formula; symmetry; measured; method; result
Ba2PdSn6; P-3m1; -; DFT (r2SCAN); "shear modulus 21.4 GPa; Young's modulus 53.2 GPa; Poisson ratio 0.24; density 6.91 g/cm³; hydrostatic bulk modulus 31.9 GPa; universal anisotropy index 0.38"
Li2Ca2SiTe; Pmc21; -; DFT (r2SCAN); "shear modulus 26 GPa; Young's modulus 61 GPa"
Sr3Pt4Si4; Immm; -; DFT (r2SCAN); "shear modulus 41.3 GPa; Young's modulus 109 GPa; Poisson ratio 0.32; density 8.42 g/cm³; hydrostatic bulk modulus 98.6 GPa; universal anisotropy index 0.34"
triclinic BaFe2O3(OH)2·9H2O; P-1, No. 2; -; r2SCAN+U+rVV10; "shear modulus 12 GPa; Young's modulus 31 GPa"
rhombohedral Na2MnCl6 (sodium manganese chloride); R-3, No. 148; -; r2SCAN+U+rVV10; "shear modulus 10.4 GPa; Young's modulus 26.1 GPa; Poisson ratio 0.26; density 2.55 g/cm³; hydrostatic bulk modulus 17.3 GPa; universal anisotropy index 0.73"
monoclinic intermetallic Sc4Cu2In5; P2/m, No. 10; -; DFT (r2SCAN); "shear modulus 44.4 GPa; Young's modulus 112 GPa; Poisson ratio 0.26; density 6.41 g/cm³; hydrostatic bulk modulus 75.6 GPa; universal anisotropy index 0.61"
orthorhombic MnSr2GeSe5; Cmc21, No. 36; -; r2SCAN+rVV10; "shear modulus 22.5 GPa; Young's modulus 57.6 GPa; Poisson ratio 0.28; density 5.00 g/cm³; hydrostatic bulk modulus 42.2 GPa; universal anisotropy index 0.58"
TiP2Se6; Fdd2; -; r2SCAN+rVV10; "shear modulus 5.9 GPa; Young's modulus 15.4 GPa; Poisson ratio 0.30; density 3.86 g/cm³; hydrostatic bulk modulus 12.3 GPa; universal anisotropy index 9.3"
orthorhombic Ga2MnAsO8; Cmmm, No. 65; -; r2SCAN+U; "shear modulus 114 GPa; Young's modulus 290 GPa; Poisson ratio 0.27; density 5.70 g/cm³; hydrostatic bulk modulus 202 GPa; universal anisotropy index 1.1"
cubic intermetallic SrMg2; Fd-3m, No. 227; -; DFT (r2SCAN); "shear modulus 17.1 GPa; Young's modulus 42.3 GPa; Poisson ratio 0.24; density 2.40 g/cm³; hydrostatic bulk modulus 26.9 GPa; universal anisotropy index 0.45"
tetragonal Sr5Co2N4 (strontium cobalt nitride); P4/ncc, No. 130; -; DFT (r2SCAN); "shear modulus 28 GPa; Young's modulus 73 GPa"
Zr3Pd5; P4/mmm; -; DFT (r2SCAN); "shear modulus 51.5 GPa; Young's modulus 139 GPa; Poisson ratio 0.35; density 9.53 g/cm³; hydrostatic bulk modulus 159 GPa; universal anisotropy index 0.89"
Y3Ni4B4C3; I4/mmm; -; DFT (r2SCAN); "shear modulus 89.2 GPa; Young's modulus 229 GPa; Poisson ratio 0.29; density 6.01 g/cm³; hydrostatic bulk modulus 179 GPa; universal anisotropy index 0.24"
hexagonal LiBa3Os2O9 (lithium barium osmium oxide); P63/mmc, No. 194; -; DFT (r2SCAN); "shear modulus 37 GPa; Young's modulus 99 GPa"
monoclinic MnTi4S8 (manganese titanium sulfide); C2/m, No. 12; -; DFT (r2SCAN); "shear modulus 36.2 GPa; Young's modulus 89.1 GPa; Poisson ratio 0.23; density 3.38 g/cm³; hydrostatic bulk modulus 51.8 GPa; universal anisotropy index 1.4"
triclinic rubidium hydrogen selenate (RbHSeO4); P1, No. 1; density 3.38 g/cm³ (III, triclinic, 298 K, X-ray); DFT (r2SCAN); "shear modulus 10.3 GPa; Young's modulus 26.3 GPa; Poisson ratio 0.28; density 3.39 g/cm³; hydrostatic bulk modulus 19.6 GPa; universal anisotropy index 1.4"
hexagonal V3GeC2; P63/mmc, No. 194; -; DFT (r2SCAN); "shear modulus 122 GPa; Young's modulus 304 GPa"
monoclinic OsWNb3TiB4; Pm, No. 6; -; DFT (r2SCAN); "shear modulus 192 GPa; Young's modulus 470 GPa"
cubic intermetallic ZrIr2Zn; Fm-3m, No. 225; -; DFT (r2SCAN); "shear modulus 87.5 GPa; Young's modulus 232 GPa; Poisson ratio 0.33; density 14.4 g/cm³; hydrostatic bulk modulus 221 GPa; universal anisotropy index 0.59"
tetragonal intermetallic Sc2ZrGa9; P4/mmm, No. 123; -; DFT (r2SCAN); "shear modulus 35.2 GPa; Young's modulus 93.3 GPa; Poisson ratio 0.33; density 6.61 g/cm³; hydrostatic bulk modulus 89.7 GPa; universal anisotropy index 0.30"
monoclinic Gd2WO6 (gadolinium tungsten oxide); P2/c, No. 13; -; DFT (r2SCAN); "shear modulus 73.2 GPa; Young's modulus 190 GPa; Poisson ratio 0.30; density 8.51 g/cm³; hydrostatic bulk modulus 156 GPa; universal anisotropy index 0.17"
tetragonal intermetallic Y3HfZn4; P4/mmm, No. 123; -; DFT (r2SCAN); "shear modulus 41.2 GPa; Young's modulus 105 GPa; Poisson ratio 0.27; density 6.90 g/cm³; hydrostatic bulk modulus 76.3 GPa; universal anisotropy index 0.93"
rock-salt BaTe; Fm-3m; -; r2SCAN+rVV10; "shear modulus 18.7 GPa; Young's modulus 47 GPa"
triclinic TiMn8Y7Te8O48; P-1, No. 2; -; r2SCAN+U; "shear modulus 69 GPa; Young's modulus 179 GPa"